First-principles data

DFT-PBEsol predicts that D019 Fe3Ge (space group P63/mmc) has a unit cell volume of 92.87 Å³, a number of atoms in the cell of 8 and a volume per atom of 11.61 Å³. AM05 gives Y$_{2}$Zn$_{17}$ (space group R$\bar{3}$m) a cell volume (hexagonal axes, 57 atoms) of 837.0 Å³.